Simulation summary

Compound  Space group  Case  Method  Remark  Result
AlGeS3Tl  P21/m, monoclinic  Ge vacancy, in the growth environment that most promotes this defect  r2SCAN with HSE06 band edges  -  defect formation energy at the valence band maximum (q = 0) 0.78 eV; defect formation energy at the valence band maximum (q = -1) 0.80 eV; defect formation energy at the valence band maximum (q = -2) 0.85 eV
monoclinic rubidium tantalate  -  C substitutional on O, Wyckoff position 4i (0.12, 0, 0.45), at the chemical potential limit that most favours the defect  r2SCAN with HSE06 band edges  -  defect formation energy at the valence band maximum (q = +4) -6.17 eV; defect formation energy at the valence band maximum (q = +3) -4.32 eV; defect formation energy at the valence band maximum (q = +2) -1.47 eV; defect formation energy at the valence band maximum (q = +1) 1.39 eV; defect formation energy at the valence band maximum (q = -1) 7.70 eV; defect formation energy at the valence band maximum (q = -2) 10.54 eV
S3Sn2Te  C2/m, monoclinic  Sb substitutional on Sn, 4g position, fractional coordinates 0, 0.25, 0, growth environment where the defect forms most readily  r2SCAN+rVV10 with HSE06 band edges  -  defect formation energy at the valence band maximum (q = +1) 0.09 eV; defect formation energy at the valence band maximum (q = 0) 0.49 eV; defect formation energy at the valence band maximum (q = -1) 1.08 eV
BrCl3Mg2  R-3m, rhombohedral  Cl interstitial, in the growth environment that most promotes this defect  r2SCAN+rVV10 with HSE06 band edges  -  defect formation energy at the valence band maximum (q = 0) 3.86 eV; defect formation energy at the valence band maximum (q = -1) 6.37 eV
hexagonal digallium trisulfide  -  Si substitutional on Ga, 6a position (0.02, 0.36, 0.66), optimal growth conditions for forming this defect  r2SCAN with HSE06 band edges  -  defect formation energy at the valence band maximum (q = +1) -0.76 eV; defect formation energy at the valence band maximum (q = -1) 4.01 eV; defect formation energy at the valence band maximum (q = -2) 7.56 eV; defect formation energy at the valence band maximum (q = -3) 10.30 eV
monoclinic indium(II) selenide  -  H interstitial, in the growth environment that most promotes this defect  r2SCAN+rVV10 with HSE06 band edges  -  defect formation energy at the valence band maximum (q = +1) 1.02 eV; defect formation energy at the valence band maximum (q = -1) 2.92 eV
W2SeS3  Pm  interstitial S, in the growth that favours it most  r2SCAN+rVV10 with HSE06 band edges  -  defect formation energy at the valence band maximum (q = +1) 3.74 eV; defect formation energy at the valence band maximum (q = 0) 3.42 eV
F6GaK2Li  Fm-3m, cubic  Li vacancy, in the growth environment that most promotes this defect  r2SCAN with HSE06 band edges  further charges may be stable  defect formation energy at the valence band maximum (q = +1) 1.86 eV; defect formation energy at the valence band maximum (q = 0) 1.09 eV; defect formation energy at the valence band maximum (q = -1) 3.53 eV